Calculated properties

Compound  Symmetry  Functional  Result
SbAsS3  No. 62  r²SCAN+rVV10  unit cell volume 473.2 Å³; number of formula units Z 4; volume per atom 23.66 Å³
MoGe  No. 198  r²SCAN-L  unit cell volume 124.1 Å³; number of atoms in the cell 8